Calculated properties

compound & symmetry & method & remark & result \\
\hline
BaAcCrO4 & I4mm & r2SCAN+U & - & V/N 15 Å3/atom \\
HfTiAs(110) slab & #139 & r2SCAN & - & specific surface energy 1.8 J/m² \\
C₃H₇ClN₆ & #12 & r2SCAN+rVV10 & - & b-axis hole effective mass 4.3 m₀; m*h (3° off [101̄]) 4.6 m₀; effective mass of holes at 22° to the ab-plane normal 17 m₀ \\
YNbGe & #129 & PBEsol & without LO-TO splitting & highest optical phonon frequency at Γ 248 1/cm \\